Simulation summary

Compound & Space group & Method & Result & observed \\
\hline
Co$_3$O$_5$F & P2/m & r2SCAN+U & energy above hull 171 meV/atom; states at Fermi level 0.26 per eV per atom; unenhanced Sommerfeld coefficient 5.49 mJ/(mol K²); density 5.81 g/cm³ & - \\
intermetallic La$_3$Y$_2$ & R$\bar{3}$m & r2SCAN & energy above hull 13 meV/atom; cohesive energy 3.99 eV/atom; states at Fermi level 1.06 per eV per atom; unenhanced Sommerfeld coefficient 12.50 mJ/(mol K²); density 5.44 g/cm³ & - \\
Ti3NbZn2 & Cmmm & r2SCAN & energy above hull 47 meV/atom; cohesive energy 4.04 eV/atom; states at Fermi level 0.95 per eV per atom; unenhanced Sommerfeld coefficient 13.38 mJ/(mol K²); density 6.34 g/cm³ & - \\
tin niobium oxide (SnNb$_3$O$_6$) & P6$_3$/mcm & r2SCAN & energy above hull 202 meV/atom; cohesive energy 6.27 eV/atom; states at Fermi level 0.24 per eV per atom; unenhanced Sommerfeld coefficient 5.8 mJ/(mol K²); density 5.79 g/cm³; formation energy with spin-orbit coupling -2.307 eV/atom & - \\
Ba2EuWO6 & R-3 & r2SCAN & energy above hull 0.0 meV/atom; cohesive energy 6.14 eV/atom; states at Fermi level 0.20 per eV per atom; unenhanced Sommerfeld coefficient 4.7 mJ/(mol K²); density 7.54 g/cm³; formation energy with spin-orbit coupling -3.012 eV/atom & - \\
GdNi & Cmcm & r2SCAN & energy above hull 0.0 meV/atom; cohesive energy 4.65 eV/atom; states at Fermi level 0.69 per eV per atom; unenhanced Sommerfeld coefficient 3.24 mJ/(mol K²); density 8.81 g/cm³ & density = 8705 kg/m³ (CrB type, polycrystal) \\
La$_4$BiTe$_2$Se & P2/m & r2SCAN+rVV10 & energy above hull 22 meV/atom; cohesive energy 5.20 eV/atom; states at Fermi level 0.51 per eV per atom; unenhanced Sommerfeld coefficient 9.68 mJ/(mol K²); density 6.91 g/cm³; formation energy with spin-orbit coupling -1.800 eV/atom & - \\
barium tin telluride (Ba$_2$SnTe$_5$) & Pnma & r2SCAN+rVV10 & energy above hull 5 meV/atom; cohesive energy 3.73 eV/atom; states at Fermi level 0.06 per eV per atom; unenhanced Sommerfeld coefficient 1.20 mJ/(mol K²); density 5.85 g/cm³; formation energy with spin-orbit coupling -1.172 eV/atom & Ba2SnTe5 (monoclinic): density = 5.845 g/cm³ (calculated from lattice parameters, X-ray) \\